First-principles data

BeV₂O₆ in C2/c / DFT-r2SCAN / electron effective mass along c 1.3 m0 / electron effective mass along the b axis 4.4 m0 / me* (⊥ bc) 27 m0